Simulation summary

crystal; symmetry; theory; result
orthorhombic Zr₃BSe₂; Fddd, orthorhombic; r2SCAN; "partial DOS of Zr 4d states at EF per eV and Zr atom 0.46; partial DOS of B 2p states at EF per eV and B atom 0.037; partial DOS of Se 4p states at EF per eV and Se atom 0.037"
orthorhombic V₃WIr₄; Pmmm, orthorhombic; r2SCAN; "partial DOS of V 3d states at EF per eV and V atom 1.23; partial DOS of W 5d states at EF per eV and W atom 0.67; partial DOS of Ir 5d states at EF per eV and Ir atom 0.45"
C22H16AgN2O8S8; P-1; r²SCAN+rVV10; "partial DOS of Ag 4d states at EF per eV and Ag atom 0.00; partial DOS of C 2p states at EF per eV and C atom 0.053; partial DOS of O 2p states at EF per eV and O atom 0.034; partial DOS of N 2p states at EF per eV and N atom 0.00; partial DOS of H 1s states at EF per eV and H atom 0.001; partial DOS of S 3p states at EF per eV and S atom 0.22"
monoclinic Sr₂CaNbO₆; P2₁/c, monoclinic; r2SCAN; "partial DOS of Sr 4d states at EF per eV and Sr atom 0.044; partial DOS of Ca 3d states at EF per eV and Ca atom 0.031; partial DOS of Nb 4d states at EF per eV and Nb atom 0.013; partial DOS of O 2p states at EF per eV and O atom 0.60"
Ta2PtS7; C2/m; r²SCAN+rVV10; "partial DOS of Pt 5d states at EF per eV and Pt atom 0.046; partial DOS of Ta 5d states at EF per eV and Ta atom 0.18; partial DOS of S 3p states at EF per eV and S atom 0.052"
cubic PdP₃; Im-3, cubic; r2SCAN; "partial DOS of Pd 4d states at EF per eV and Pd atom 0.55; partial DOS of P 3p states at EF per eV and P atom 0.32"
Pt3GaSi2; P21/m; r2SCAN; "partial DOS of Pt 5d states at EF per eV and Pt atom 0.13; partial DOS of Ga 4s states at EF per eV and Ga atom 0.060; partial DOS of Ga 4p states at EF per eV and Ga atom 0.20; partial DOS of Si 3p states at EF per eV and Si atom 0.20"
LaY4Al5; P4/mmm; r2SCAN; "partial DOS of La 5d states at EF per eV and La atom 0.42; partial DOS of La 4f states at EF per eV and La atom 0.12; partial DOS of Y 4d states at EF per eV and Y atom 0.38; partial DOS of Al 3p states at EF per eV and Al atom 0.17"
monoclinic Ca₈Cu₂Zn; Cm, monoclinic; r2SCAN; "partial DOS of Ca 3d states at EF per eV and Ca atom 0.61; partial DOS of Cu 3d states at EF per eV and Cu atom 0.043; partial DOS of Zn 3d states at EF per eV and Zn atom 0.004"
AgGa2Al; P3m1; r2SCAN; "partial DOS of Ag 4d states at EF per eV and Ag atom 0.067; partial DOS of Ga 4s states at EF per eV and Ga atom 0.11; partial DOS of Ga 4p states at EF per eV and Ga atom 0.32; partial DOS of Al 3p states at EF per eV and Al atom 0.25"
hexagonal Zr₂AsTe; P6₃/mmc, hexagonal; r2SCAN; "partial DOS of Zr 4d states at EF per eV and Zr atom 0.71; partial DOS of As 4s states at EF per eV and As atom 0.002; partial DOS of As 4p states at EF per eV and As atom 0.057; partial DOS of Te 5s states at EF per eV and Te atom 0.011; partial DOS of Te 5p states at EF per eV and Te atom 0.10"
hexagonal La₃Mn₂C₆; P6₃/m, hexagonal; r2SCAN; "partial DOS of La 5d states at EF per eV and La atom 0.039; partial DOS of La 4f states at EF per eV and La atom 0.010; partial DOS of Mn 3d states at EF per eV and Mn atom 0.053; partial DOS of C 2p states at EF per eV and C atom 0.021"